| Compound | Space group | Method | Electrical resistivity due to phonon scattering at 77 K in the Ziman approximation, using r2SCAN with any correction for spin-orbit interaction [μΩ cm] |
|---|---|---|---|
| Y3HgSe2 | Immm | the Boltzmann equation for a metal (r²SCAN, scaled by Ziman's formula, with PBEsol's spin-orbit correction) | 7.94 |
| TiTaNi6 | P-6m2 | the Boltzmann equation for a metal (r²SCAN, scaled by Ziman's formula, with PBEsol's spin-orbit correction) | 3.35 |